Simulation summary

1. Y₂PdGe (space group Fm3̄m): r2SCAN+rVV10 unit cell volume (Z = 4) 349.0 Å³
2. Zn₆(BF₄)₂As₃F (space group P31m): r2SCAN+rVV10 cell volume V (20 atoms) 365.6 Å³, volume per atom 18.28 Å³
3. SbInSeTe₂ (space group R3m): rev-vdW-DF2 unit cell volume (hexagonal axes) 452.1 Å³, number of formula units Z 3
4. PbSi2CGe2 (space group P3m1): r2SCAN+rVV10 volume of the conventional unit cell (6 atoms) 121.2 Å³
5. LaCr₂P₂ (space group I4/mmm): DFT-PBEsol unit cell volume (Z = 2) 163.6 Å³
6. Sc₃RhIn₃Si₂ (space group P6̄2m): r2SCAN+D3(BJ)-ATM+SOC unit cell volume (9 atoms) 172.1 Å³
7. GaAl2P3 (space group P3m1): DFT-r2SCAN conventional cell volume 123.5 Å³, number of atoms in the cell 6
8. potassium tetraborate (space group P1̄): DFT-PBE unit cell volume 649.5 Å³, number of formula units Z 4, volume per atom 12.49 Å³
9. HfZrAu₂Ga₂ (space group P6̄m2): r2SCAN+rVV10 cell volume V 108.8 Å³, number of formula units Z 1
10. Ag₂AlGaSe₄ (space group I4̄): DFT-HSE06 unit cell volume 398.8 Å³, number of formula units Z 2, volume per atom 24.92 Å³
11. Ca₃Pb₄Ge (space group I4/mcm): DFT-r2SCAN volume of the conventional unit cell (32 atoms) 926.7 Å³
12. Cd₆S₃SeTe₂ (space group P3m1): DFT-PBEsol unit cell volume (Z = 1) 335.1 Å³, volume per atom 27.92 Å³
13. Sb₄S₃Se₂Te (space group P3m1): MACE-MPA-0+D3(BJ) (machine-learned potential) conventional cell volume 264.4 Å³, number of formula units Z 1, volume per atom 26.44 Å³
14. RbTlIn₂Cl₄ (space group P2/m): DFT-r2SCAN volume of the conventional unit cell (Z = 1) 268.8 Å³, volume per atom 33.60 Å³
15. zinc-blende aluminum phosphide: SevenNet-l3i5 (machine-learned potential) cell volume (Z = 4) 166.4 Å³
16. AgPt₂YO₄ (space group I4/mmm): DFT-PBEsol cell volume 205.6 Å³, number of formula units Z 2
17. NbTiN (space group Pmn2₁): DFT-PBE unit cell volume (Z = 2) 77.53 Å³
18. Hg₂GeSiAs₄ (space group I4̄): DFT-PBEsol unit cell volume (16 atoms) 391.5 Å³
19. ScCo3Ru3P4 (space group P-6m2): DFT-r2SCAN volume of the conventional unit cell 137.8 Å³, number of atoms in the cell 11, volume per atom 12.53 Å³
20. In15BSbAs15 (space group R3m): HSEsol unit cell volume (hexagonal axes) 2575 Å³, number of atoms in the cell 96, volume per atom 26.82 Å³
21. CdIn4As4S (space group R3m): PET-OMat-S (machine-learned potential) volume of the unit cell (hexagonal axes, Z = 3) 872.0 Å³
22. lithium gadolinium fluoride (space group I4₁/a): BLYP cell volume (24 atoms) 315.1 Å³
23. bismuth selenoiodide (space group Pnma): r2SCAN+rVV10 unit cell volume 423.0 Å³, number of atoms in the cell 12, volume per atom 35.25 Å³
24. Ta₂MoCB₂ (space group Pm): DFT-r2SCAN volume of the unit cell 69.61 Å³, number of atoms in the cell 6
25. Sr₂ZrTiO₆ (space group P4/mmm): DFT-PBEsol unit cell volume 129.9 Å³, number of formula units Z 1, volume per atom 12.99 Å³
26. indium monotelluride (space group R3m): DFT-r2SCAN unit-cell volume (hexagonal axes, Z = 6) 450.5 Å³
27. MoMnIr₆ (space group P6̄m2): DFT-PBEsol (remark: not the ground state) unit-cell volume (8 atoms) 110.9 Å³
28. W₃As₄ (space group I4/mmm): r2SCAN+SOC unit cell volume 227.2 Å³, number of atoms in the cell 14
29. Ra₂LaBiO₆ (space group C2/m): DFT-r2SCAN unit-cell volume 352.2 Å³, number of formula units Z 2
30. AgCd₂GaTe₄ (space group I4̄2m): Hartree-Fock volume of the unit cell (Z = 2) 585.1 Å³
31. CrB-type tantalum monoboride: DFT (LDA) volume of the unit cell 87.03 Å³, number of formula units Z 4
32. lithium thioindate (space group I4₁/amd): DFT-r2SCAN volume of the conventional unit cell (Z = 4) 303.8 Å³